Simulation summary

Ir2SnPb3 [Pn-3m] by GAM => unit-cell volume (Z = 2) 306.1 Å³
BiNi2SbO6 [P-1] by r²SCAN+U+rVV10 => unit-cell volume 229.6 Å³, number of formula units Z 2, volume per atom 11.48 Å³
Ca2MgTe3 [Immm] by HSE06 => unit-cell volume (12 atoms) 364.3 Å³, volume per atom 30.36 Å³
CdSb2 [Pna21] by PET-MAD-S 1.6 (machine-learned potential) => unit-cell volume (Z = 4) 428.8 Å³, volume per atom 35.73 Å³
Li3CoFe2O6 [C2/m] by r²SCAN+U => unit-cell volume 217.2 Å³, number of atoms in the cell 24, volume per atom 9.050 Å³
diamond-cubic Ge by GFN1-xTB (tight binding) => unit-cell volume (8 atoms) 195.1 Å³
TmTc2 [P63/mmc] by r²SCAN => unit-cell volume (12 atoms) 214.1 Å³
Hf4ZrS2Se8 [P-3m1] by PBE+D3(BJ) => unit-cell volume (15 atoms) 355.5 Å³
LiBa2SbTe [P-6m2] by r²SCAN+rVV10 => unit-cell volume 182.3 Å³, number of formula units Z 1, volume per atom 36.47 Å³
K2TeCl4 [I4/mmm] by r²SCAN => unit-cell volume 437.5 Å³, number of atoms in the cell 14
CaFe5Si3 [Cmcm] by r²SCAN => unit-cell volume (Z = 4) 523.8 Å³, volume per atom 14.55 Å³
LuCl3 [Pmmn] by r²SCAN+D3(BJ) => unit-cell volume 211.6 Å³, number of formula units Z 2
zinc-blende AlAs by revPBE+D3(BJ) => unit-cell volume 179.2 Å³, number of formula units Z 4
CdHg2SeTe2 [P3m1] by MACE-MPA-0 (machine-learned potential) => unit-cell volume 208.5 Å³, number of formula units Z 1
WMoRe2Te8 [Imm2] by rev-vdW-DF2 => unit-cell volume (24 atoms) 614.7 Å³
La2CrCu3P4 [P-4m2] by PBEsol => unit-cell volume (Z = 1) 164.2 Å³